hafnium orthosilicate (HfSiO4) in I41/amd, no. 141, W_Si defect
functional: DFT-HSE06
ε(3-/4-) − E_v: 6.16 eV
E_c − ε(3-/4-): 1.07 eV

rock-salt lead(II) selenide
functional: vdW-DF-cx
elastic stiffness c33: 142 GPa
elastic stiffness c44: 16.4 GPa
elastic stiffness c66: 16.4 GPa
experimental value: C44 15.91 GPa (298 K)

YNiAl4Ge2 in R-3m, no. 166
functional: DFT-r2SCAN
frequency of the highest phonon mode: 373 cm⁻¹
mean vibrational frequency: 220 cm⁻¹
T_D derived from the average phonon frequency: 422 K
largest gap in the vibrational density of states (VDOS): 0 cm⁻¹
zero-point energy: 41.0 meV per atom
specific heat at constant volume at 298 K: 0.449 J/(g K)

Hf3Si2 in P4/mbm, no. 127
functional: DFT-r2SCAN
u_rms of Hf along c at 298 K: 0.061 Å
rms thermal displacement of Hf atoms normal to the c axis at 298 K: 0.057 Å
u_rms of Si along c at 298 K: 0.065 Å
rms thermal displacement of Si atoms normal to the c axis at 298 K: 0.061 Å